DFT results

- Ni2Mo3O8 (P63mc): RPBE volume of the unit cell 296.1 Å³, number of atoms in the cell 26